## rhombohedral Sn₃W(PO₄)₆ (R3, #146)
r2SCAN meta-GGA results
powder SHG coefficient: 1.93 pm/V
maximum SHG coefficient d for parallel pump and harmonic polarizations: 2.78 pm/V
Miller's ratio: 0.263 pm/V

## tetragonal K₂PbP₄O₁₂ (I-4, #82)
r2SCAN meta-GGA results
powder SHG coefficient: 0.19 pm/V
maximum SHG coefficient d for parallel pump and harmonic polarizations: 0.26 pm/V
Miller's ratio: 0.046 pm/V

## chalcopyrite GaAlAs₂
r2SCAN meta-GGA results
powder SHG coefficient: 45.7 pm/V
maximum SHG coefficient d for parallel pump and harmonic polarizations: 62.4 pm/V
Miller's ratio: 0.071 pm/V

## rhombohedral magnesium zinc selenide (Mg₄ZnSe₅) (R3m, #160)
r2SCAN meta-GGA results
powder SHG coefficient: 5.55 pm/V
maximum SHG coefficient d for parallel pump and harmonic polarizations: 8.11 pm/V
Miller's ratio: 0.115 pm/V